At the LDA level, In<sub>3</sub>MgO (Pm-3m, no. 221) shows a lowest q = 0 optical phonon frequency ν<sub>opt</sub> (minus sign if imaginary) of -77.79 cm-1.
At the r²SCAN level, Sn<sub>2</sub>Co<sub>2</sub>NbTa (Pm, no. 6) shows an E<sub>hull</sub> of 0.0 meV per atom, a cohesive energy E<sub>c</sub> of 5.33 eV per atom, a theoretical density of 10.05 g/cm³ and a ΔH<sub>f</sub> (incl. SOC) of -0.274 eV per atom.